{"compound": "SiB4.375C7.125 glass (mass density 2.946 g cm⁻³)", "method": "r2SCAN+rVV10", "remark": "a learned potential made the glass; the glass is under strong stress", "pressure P [GPa]": 14.3}
{"compound": "amorphous Si91O9 at 2.122 g/cm³", "method": "r2SCAN+rVV10", "remark": "a learned potential made the glass", "pressure P [GPa]": -2.8}